Calculated properties

## Ba2S4Tc (I4/mmm)
PBEsol+DMFT results
linear specific heat coefficient γ: 13.391 mJ/(mol K²)

## MoCr4Mg (F-43m)
PBEsol+DMFT results
linear specific heat coefficient γ: 8.934 mJ/(mol K²)

## C4OV4W (R-3m)
PBEsol+DMFT results
linear specific heat coefficient γ: 19.92 mJ/(mol K²)

## CoGeV (Pnma), biaxially strained by -1% in the (100) plane
PBEsol+DMFT results
linear specific heat coefficient γ: 3.783 mJ/(mol K²)

## S5SnTe3V3 (P3m1)
PBEsol+DMFT results
linear specific heat coefficient γ: 60.19 mJ/(mol K²)

## Au2CoCuGe2 (C2/m), constrained to the CoAu2CuSn2 lattice
PBEsol+DMFT results
linear specific heat coefficient γ: 21.282 mJ/(mol K²)

## AlCo2La2Si (P4mm)
PBEsol+DMFT results
linear specific heat coefficient γ: 11.718 mJ/(mol K²)

## Al6Ni3Pt (P3m1), (11-20) facet, film 4.1 angstroms in thickness
PBEsol+DMFT results
linear specific heat coefficient γ: 18.88 mJ/(mol K²)

## Se6Sn2V (C2/m)
PBEsol+DMFT results
linear specific heat coefficient γ: 34.299 mJ/(mol K²)

## YRhBi2 (P4/nmm), (100) surface, 4.5 Å film
PBEsol+DMFT results
linear specific heat coefficient γ: 2.032 mJ/(mol K²)

## NSiTi2 (R-3m)
PBEsol+DMFT results
linear specific heat coefficient γ: 6.732 mJ/(mol K²)

## CoMn2Ni (Cmmm)
PBEsol+DMFT results
linear specific heat coefficient γ: 47.92 mJ/(mol K²)